compound & space group & method & volume [Å³ per atom] \\
\hline
trigonal Ag-Cu compound AgCu$_8$ & P$\bar{3}$1m, No. 162 & MACE-MPA-0 (machine-learned potential) & 12.8 \\